We ran r2SCAN on Au₆Mg₁₂Ba in R-3m and found that its interband part of Im ε(ω) at a photon energy of 0.5 eV is 108, its interband part of Im ε(ω) at a photon energy of 0.75 eV is 52, its interband part of Im ε(ω) at a photon energy of 1 eV is 46, its interband part of Im ε(ω) at a photon energy of 1.25 eV is 38, its interband part of Im ε(ω) at a photon energy of 1.5 eV is 22 and its interband part of Im ε(ω) at a photon energy of 2 eV is 17. When Al₃PdTi₂ in P6₃/mmc is calculated with r2SCAN, the interband part of Im ε(ω) at a photon energy of 0.5 eV is 64, the interband part of Im ε(ω) at a photon energy of 0.75 eV is 53, the interband part of Im ε(ω) at a photon energy of 1 eV is 34, the interband part of Im ε(ω) at a photon energy of 1.25 eV is 27, the interband part of Im ε(ω) at a photon energy of 1.5 eV is 26 and the interband part of Im ε(ω) at a photon energy of 2 eV is 22. When Ga₅ZnCo₄ in P4/mmm is calculated with r2SCAN, the interband part of Im ε(ω) at a photon energy of 0.5 eV is 67, the interband part of Im ε(ω) at a photon energy of 0.75 eV is 42, the interband part of Im ε(ω) at a photon energy of 1 eV is 30, the interband part of Im ε(ω) at a photon energy of 1.25 eV is 32, the interband part of Im ε(ω) at a photon energy of 1.5 eV is 27 and the interband part of Im ε(ω) at a photon energy of 2 eV is 22. We ran r²SCAN+rVV10 on In₂BaAs₂ in R-3m and found that its interband part of Im ε(ω) at a photon energy of 0.5 eV is 1.8, its interband part of Im ε(ω) at a photon energy of 0.75 eV is 1.6, its interband part of Im ε(ω) at a photon energy of 1 eV is 1.7, its interband part of Im ε(ω) at a photon energy of 1.25 eV is 2.0, its interband part of Im ε(ω) at a photon energy of 1.5 eV is 2.8 and its interband part of Im ε(ω) at a photon energy of 2 eV is 8.1.